Simulation summary

Crystal, Symmetry, Theory, Result
hexagonal ScIr3B3, P6_3/m, DFT-r2SCAN, cell volume (14 atoms) 170.4 Å³; volume per atom 12.17 Å³
monoclinic ZnSn7Nb8O28, C2, r2SCANh, cell volume (88 atoms) 1261 Å³; volume per atom 14.33 Å³
triclinic Al3B2P5O20, P1, DFT-r2SCAN, cell volume 388.5 Å³; number of formula units Z 1
tetragonal SrNiHgGa2, P4/mmm, DFT-r2SCAN, cell volume (5 atoms) 108.4 Å³; volume per atom 21.68 Å³
monoclinic LiC2O2, C2/m, DFT-HSE06, cell volume (Z = 4) 225.5 Å³
CaAu4InGa2, R-3m, DFT-r2SCAN, "cell volume (hexagonal axes, 24 atoms) 492.5 Å³"
monoclinic La4Pd3PtSi4, C2, DFT-PBEsol, cell volume 519.7 Å³; number of formula units Z 2
α-quartz silicon(IV) oxide, P3_121, PET-OMat-S (machine-learned potential), cell volume (Z = 3) 119.7 Å³
hexagonal lithium scandium oxide, P-6m2, DFT-PBE, cell volume (Z = 1) 46.49 Å³
LaTi2Al20, Fd-3m, MS2, cell volume (184 atoms) 3141 Å³; volume per atom 17.07 Å³
In5AlSb6, P-4m2, DFT-PBEsol, cell volume 404.4 Å³; number of atoms in the cell 12
rocksalt terbium(III) nitride, -, RPBE, cell volume (Z = 4) 123.8 Å³